DFT results

1. ordered Ta$_{0.5}$Nb$_{0.5}$N (space group Imm2): PBE cell volume V (8 atoms) 87.49 Å³
2. GeSi3 (space group Cmcm): r2SCAN cell volume V 331.1 Å³, number of atoms in the cell 16, volume per atom 20.69 Å³
3. ZnBaPF (space group P4/nmm): HSE06 cell volume V 164.2 Å³, number of atoms in the cell 8, volume per atom 20.53 Å³
4. GaAsO4 (space group I41md): r2SCAN cell volume V (Z = 4) 229.0 Å³
5. Zn$_{2}$NbHf (space group P4/mmm): r2SCAN cell volume V (4 atoms) 67.00 Å³
6. CoMo$_{2}$B$_{2}$ (space group Immm): r2SCAN+SOC cell volume V (10 atoms) 101.3 Å³
7. AlBN$_{2}$ (space group P-6m2): PBE+D3 cell volume V (Z = 1) 50.43 Å³
8. Cd$_{8}$S$_{3}$Se$_{5}$ (space group C2/m): PW91 cell volume V 722.0 Å³, number of formula units Z 2
9. AgIr$_{3}$Sc$_{4}$ (space group R-3m): r2SCAN cell volume V (hexagonal axes, Z = 3) 414.2 Å³, volume per atom 17.26 Å³
10. gaspéite (NiCO$_{3}$): AM05 cell volume V (hexagonal axes) 264.9 Å³, number of formula units Z 6
11. Ra2NdBiO6 (space group R-3m): r2SCAN cell volume V (hexagonal axes) 1098 Å³, number of atoms in the cell 60, volume per atom 18.30 Å³
12. RuPd$_{5}$ (space group Cmmm): r2SCAN cell volume V (Z = 2) 176.5 Å³, volume per atom 14.71 Å³
13. CdMgK$_{2}$P$_{2}$ (space group P-4m2): WC cell volume V 148.0 Å³, number of formula units Z 1
14. tetragonal Mn$_{2}$Sb (space group P4/nmm): r2SCAN cell volume V 113.6 Å³, number of atoms in the cell 6
15. WGe$_{2}$ (space group I4/mmm): LDA cell volume V 87.67 Å³, number of formula units Z 2
16. CO2 (space group Pbcn): SevenNet-l3i5+D3(BJ) (machine-learned potential) cell volume V 172.5 Å³, number of atoms in the cell 12
17. LaKS$_{2}$ (space group P6$_{3}$/mmc): r2SCAN+rVV10 cell volume V 230.3 Å³, number of formula units Z 2
18. ZnSiN$_{2}$ (space group P3m1): PBE cell volume V 43.10 Å³, number of formula units Z 1
19. FeRhCoSi (space group F-43m): HISS cell volume V 196.4 Å³, number of formula units Z 4
20. A15 PdV$_{3}$: r2SCAN cell volume V 109.6 Å³, number of atoms in the cell 8, volume per atom 13.71 Å³
21. TaNbO4 (space group Cmmm): CHGNet 0.3.0 (machine-learned potential) cell volume V 146.0 Å³, number of formula units Z 2
22. IrBa$_{2}$O$_{4}$ (space group I4/mmm): r2SCAN cell volume V (Z = 2) 216.2 Å³, volume per atom 15.44 Å³
23. CoRh (space group P4/mmm): PBE cell volume V 25.39 Å³, number of formula units Z 1
24. Sn$_{2}$AgMg$_{2}$ (space group I4$_{1}$/amd): SevenNet-l3i5 (machine-learned potential) cell volume V (20 atoms) 478.0 Å³